First-principles data

According to full matrix elements in PBEsol, on HSE06's bands, ruarsite (RuAsS) (P21/c) has a hole mobility μh (full matrix elements) of 97 cm2/V·s.
According to full matrix elements in PBEsol, on HSE06's bands, LiMgNaS2 (#156) has a hole mobility μh (full matrix elements) of 4 cm2/V·s.